First-principles data

Calculations on cubic FeZn$_7$ (Pm$\bar{3}$) with DFT-r2SCAN yield a magnetic moment of 0.00 μB/formula unit.

Calculations on rhombohedral La$_3$Ir$_7$B$_2$ (R$\bar{3}$m) with DFT-r2SCAN yield a net moment per formula unit of 0.00 μB.